Calculated properties

Within PBEsol, MoHf2 (C2/m, No. 12) is found to have a conventional cell volume of 228.5 Å³ and a number of formula units Z of 4.
Within LDA, HfOS (P213, No. 198) is found to have a conventional cell volume of 172.9 Å³ and a number of atoms in the cell of 12.